Calculated properties

Compound, Symmetry, System, lab value, Functional, Remark, Computed E_gap [eV]
NaAl(SO4)2 (sodium aluminum sulfate), C2/m, -, -, HSE06, -, 7.80
Mo3Rh, Pm-3n, "+1.5% biaxial strain in the (110) plane, other dimensions held", -, PBEsol, -, 0.00
Hf3V3C5N, P4/mmm, -, -, HSE12, -, 0.00
Mo2AlRh, Cmmm, -, -, SCAN, -, 0.00
TaSiC2, P6_3mc, -, -, HSE06, -, 0.00
MgHfZrCu, P4mm, -, -, r2SCAN, -, 0.00
RbErS2, R-3m, -, -, GW (G0W0 from r2SCAN), 4f levels left out, 4.09
InP0.967N0.033, P6_3mc, substitutionally disordered alloy, -, HSE06, -, 1.25
andalusite (Al2SiO5), -, -, "band gap = 9.2 eV (andalusite, 300 K, normal-incidence specular reflectance)", HSE06, -, 6.86
Ra3Sc2S6, I4/mmm, -, -, HSE06, -, 1.99
Ag2SnSe3(010) surface, Cmc2_1, 3.7 Å film, "bulk Ag2SnSe3 (phase not stated): band gap = 0.81 eV (293 K, photoelectric measurements)", HSE06, -, 1.84
TlHgSbTe3, Cmc2_1, -, -, HSE06, -, 0.68